Task: estimate the HSEsol result for AgSeO3 [P2_1/m].
Answer: volume of the unit cell 240.1 Å³, number of formula units Z 4 and volume per atom 12.00 Å³